Calculated properties

Be2SnGeP4 (I-4, no. 82) was studied in strained cells' stresses (r2SCAN), where its longitudinal elastic modulus (AMSET input) equals 167 GPa.

Within strained cells' stresses (r2SCAN+rVV10), K3SiTe3 (C2/m, no. 12) is found to have a longitudinal elastic modulus (AMSET input) of 32 GPa.

Sc2S3 (Fddd, no. 70) was studied in strained cells' stresses (r2SCAN), where its longitudinal elastic modulus (AMSET input) equals 117 GPa.